ordered Ag$_{3}$In$_{0.8}$Al$_{0.2}$ (P4/mmm, #123)
functional: r2SCAN meta-GGA
formation energy relative to the convex hull: 20 meV atom⁻¹
cohesive energy (E$_{coh}$): 2.85 eV atom⁻¹
density of states at the Fermi energy: 0.26 per eV per atom
Sommerfeld parameter γ from the bare DOS at E$_{F}$: 2.48 mJ/(mol K²)
volumetric mass density: 9.70 g cm⁻³

La2Rh4ZnP3 (P-4m2)
functional: r2SCAN meta-GGA
formation energy relative to the convex hull: 47 meV atom⁻¹
cohesive energy (E$_{coh}$): 5.24 eV atom⁻¹
density of states at the Fermi energy: 0.52 per eV per atom
Sommerfeld parameter γ from the bare DOS at E$_{F}$: 12.3 mJ/(mol K²)
volumetric mass density: 8.23 g cm⁻³

ScNiIrSn (F-43m)
functional: r2SCAN meta-GGA
formation energy relative to the convex hull: 71 meV atom⁻¹
cohesive energy (E$_{coh}$): 5.38 eV atom⁻¹
density of states at the Fermi energy: 0.45 per eV per atom
Sommerfeld parameter γ from the bare DOS at E$_{F}$: 4.28 mJ/(mol K²)
volumetric mass density: 10.75 g cm⁻³
ΔE$_{f}$ with SOC: -0.600 eV atom⁻¹

NbNi$_{3}$Se$_{4}$ (P-43m, #215)
functional: r2SCAN meta-GGA
formation energy relative to the convex hull: 60 meV atom⁻¹
cohesive energy (E$_{coh}$): 4.33 eV atom⁻¹
density of states at the Fermi energy: 0.32 per eV per atom
Sommerfeld parameter γ from the bare DOS at E$_{F}$: 6.08 mJ/(mol K²)
volumetric mass density: 5.78 g cm⁻³

Nd$_{2}$Zn$_{3}$Ge$_{6}$ (Cmcm, #63)
functional: r2SCAN meta-GGA
formation energy relative to the convex hull: 6 meV atom⁻¹
density of states at the Fermi energy: 0.19 per eV per atom
Sommerfeld parameter γ from the bare DOS at E$_{F}$: 5.0 mJ/(mol K²)
volumetric mass density: 7.06 g cm⁻³

Sr$_{2}$Pd$_{3}$PtSi$_{4}$ (P-4m2, #115)
functional: r2SCAN meta-GGA
formation energy relative to the convex hull: 37 meV atom⁻¹
cohesive energy (E$_{coh}$): 4.81 eV atom⁻¹
density of states at the Fermi energy: 0.43 per eV per atom
Sommerfeld parameter γ from the bare DOS at E$_{F}$: 10.1 mJ/(mol K²)
volumetric mass density: 7.20 g cm⁻³
ΔE$_{f}$ with SOC: -0.780 eV atom⁻¹

La$_{2}$Pt$_{6}$AlGe (C2/m, #12)
functional: r2SCAN meta-GGA
formation energy relative to the convex hull: 93 meV atom⁻¹
cohesive energy (E$_{coh}$): 5.95 eV atom⁻¹
density of states at the Fermi energy: 0.32 per eV per atom
Sommerfeld parameter γ from the bare DOS at E$_{F}$: 7.4 mJ/(mol K²)
volumetric mass density: 12.57 g cm⁻³
ΔE$_{f}$ with SOC: -0.965 eV atom⁻¹

ZnPt2O6 (P-31m)
functional: r2SCAN meta-GGA
formation energy relative to the convex hull: 124 meV atom⁻¹
cohesive energy (E$_{coh}$): 3.99 eV atom⁻¹
density of states at the Fermi energy: 0.32 per eV per atom
Sommerfeld parameter γ from the bare DOS at E$_{F}$: 6.93 mJ/(mol K²)
volumetric mass density: 9.29 g cm⁻³
ΔE$_{f}$ with SOC: -0.697 eV atom⁻¹

LaAg8Ga4 (I4/mmm)
functional: r2SCAN meta-GGA
formation energy relative to the convex hull: 55 meV atom⁻¹
cohesive energy (E$_{coh}$): 3.11 eV atom⁻¹
density of states at the Fermi energy: 0.33 per eV per atom
Sommerfeld parameter γ from the bare DOS at E$_{F}$: 10.3 mJ/(mol K²)
volumetric mass density: 9.02 g cm⁻³

AcCuSn (P6$_{3}$/mmc, #194)
functional: r2SCAN meta-GGA
formation energy relative to the convex hull: 0.0 meV atom⁻¹
cohesive energy (E$_{coh}$): 4.19 eV atom⁻¹
density of states at the Fermi energy: 0.18 per eV per atom
Sommerfeld parameter γ from the bare DOS at E$_{F}$: 1.32 mJ/(mol K²)
volumetric mass density: 8.27 g cm⁻³
ΔE$_{f}$ with SOC: -0.632 eV atom⁻¹

La$_{2}$Au$_{4}$ZnSn (P-3m1, #164)
functional: r2SCAN meta-GGA
formation energy relative to the convex hull: 59 meV atom⁻¹
cohesive energy (E$_{coh}$): 4.02 eV atom⁻¹
density of states at the Fermi energy: 0.72 per eV per atom
Sommerfeld parameter γ from the bare DOS at E$_{F}$: 13.52 mJ/(mol K²)
volumetric mass density: 11.17 g cm⁻³
ΔE$_{f}$ with SOC: -0.743 eV atom⁻¹

FeCoSi (P-62m, #189)
functional: r2SCAN meta-GGA
formation energy relative to the convex hull: 109 meV atom⁻¹
cohesive energy (E$_{coh}$): 4.97 eV atom⁻¹
density of states at the Fermi energy: 0.35 per eV per atom
Sommerfeld parameter γ from the bare DOS at E$_{F}$: 2.43 mJ/(mol K²)
volumetric mass density: 6.96 g cm⁻³

Ni$_{5}$Pt$_{4}$Cu (C2/m, #12)
functional: r2SCAN meta-GGA
formation energy relative to the convex hull: 20 meV atom⁻¹
cohesive energy (E$_{coh}$): 5.09 eV atom⁻¹
density of states at the Fermi energy: 0.89 per eV per atom
Sommerfeld parameter γ from the bare DOS at E$_{F}$: 21.1 mJ/(mol K²)
volumetric mass density: 14.81 g cm⁻³
ΔE$_{f}$ with SOC: -0.099 eV atom⁻¹

SrAu10Ge2 (Fmmm)
functional: r2SCAN meta-GGA
formation energy relative to the convex hull: 91 meV atom⁻¹
cohesive energy (E$_{coh}$): 3.50 eV atom⁻¹
density of states at the Fermi energy: 0.32 per eV per atom
Sommerfeld parameter γ from the bare DOS at E$_{F}$: 9.8 mJ/(mol K²)
volumetric mass density: 14.45 g cm⁻³
ΔE$_{f}$ with SOC: -0.125 eV atom⁻¹

Ti$_{5}$RhGa$_{6}$ (Immm, #71)
functional: r2SCAN meta-GGA
formation energy relative to the convex hull: 94 meV atom⁻¹
cohesive energy (E$_{coh}$): 4.32 eV atom⁻¹
density of states at the Fermi energy: 0.67 per eV per atom
Sommerfeld parameter γ from the bare DOS at E$_{F}$: 19.0 mJ/(mol K²)
volumetric mass density: 6.92 g cm⁻³

Sc$_{5}$HfIn$_{4}$ (P4/mmm, #123)
functional: r2SCAN meta-GGA
formation energy relative to the convex hull: 39 meV atom⁻¹
cohesive energy (E$_{coh}$): 4.05 eV atom⁻¹
density of states at the Fermi energy: 0.57 per eV per atom
Sommerfeld parameter γ from the bare DOS at E$_{F}$: 13.4 mJ/(mol K²)
volumetric mass density: 6.37 g cm⁻³
ΔE$_{f}$ with SOC: -0.442 eV atom⁻¹

RbMnH$_{4}$ (C2/m, #12)
functional: r2SCAN meta-GGA
formation energy relative to the convex hull: 79 meV atom⁻¹
cohesive energy (E$_{coh}$): 2.31 eV atom⁻¹
density of states at the Fermi energy: 0.03 per eV per atom
Sommerfeld parameter γ from the bare DOS at E$_{F}$: 0.48 mJ/(mol K²)
volumetric mass density: 2.86 g cm⁻³

ordered Sn$_{0.5}$Ge$_{0.5}$Sb (R-3m, #166)
functional: r2SCAN+rVV10
formation energy relative to the convex hull: 107 meV atom⁻¹
cohesive energy (E$_{coh}$): 3.18 eV atom⁻¹
density of states at the Fermi energy: 0.43 per eV per atom
Sommerfeld parameter γ from the bare DOS at E$_{F}$: 2.00 mJ/(mol K²)
volumetric mass density: 6.93 g cm⁻³
ΔE$_{f}$ with SOC: 0.100 eV atom⁻¹

VSbF$_{2}$ (C2/m, #12)
functional: r2SCAN+U+rVV10
formation energy relative to the convex hull: 294 meV atom⁻¹
density of states at the Fermi energy: 0.22 per eV per atom
Sommerfeld parameter γ from the bare DOS at E$_{F}$: 2.08 mJ/(mol K²)
volumetric mass density: 4.75 g cm⁻³
ΔE$_{f}$ with SOC: -1.955 eV atom⁻¹

AgSe$_{3}$ (I4/mmm, #139)
functional: r2SCAN meta-GGA
formation energy relative to the convex hull: 102 meV atom⁻¹
cohesive energy (E$_{coh}$): 2.58 eV atom⁻¹
density of states at the Fermi energy: 0.45 per eV per atom
Sommerfeld parameter γ from the bare DOS at E$_{F}$: 4.24 mJ/(mol K²)
volumetric mass density: 6.74 g cm⁻³

Sc$_{6}$ZnAl$_{5}$ (Cmmm, #65)
functional: r2SCAN meta-GGA
formation energy relative to the convex hull: 0.0 meV atom⁻¹
cohesive energy (E$_{coh}$): 4.10 eV atom⁻¹
density of states at the Fermi energy: 0.41 per eV per atom
Sommerfeld parameter γ from the bare DOS at E$_{F}$: 11.5 mJ/(mol K²)
volumetric mass density: 3.41 g cm⁻³

La3Sc2Ag3 (Immm)
functional: r2SCAN meta-GGA
formation energy relative to the convex hull: 47 meV atom⁻¹
cohesive energy (E$_{coh}$): 3.72 eV atom⁻¹
density of states at the Fermi energy: 0.89 per eV per atom
Sommerfeld parameter γ from the bare DOS at E$_{F}$: 16.72 mJ/(mol K²)
volumetric mass density: 6.39 g cm⁻³

Ca$_{6}$Au$_{2}$N (P2$_{1}$/c, #14)
functional: r2SCAN meta-GGA
formation energy relative to the convex hull: 0.0 meV atom⁻¹
cohesive energy (E$_{coh}$): 3.42 eV atom⁻¹
density of states at the Fermi energy: 0.44 per eV per atom
Sommerfeld parameter γ from the bare DOS at E$_{F}$: 9.45 mJ/(mol K²)
volumetric mass density: 4.37 g cm⁻³
ΔE$_{f}$ with SOC: -0.743 eV atom⁻¹

MnGa$_{3}$ (P4$_{2}$/mnm, #136)
functional: r2SCAN meta-GGA
formation energy relative to the convex hull: 66 meV atom⁻¹
cohesive energy (E$_{coh}$): 3.03 eV atom⁻¹
density of states at the Fermi energy: 0.14 per eV per atom
Sommerfeld parameter γ from the bare DOS at E$_{F}$: 1.28 mJ/(mol K²)
volumetric mass density: 6.61 g cm⁻³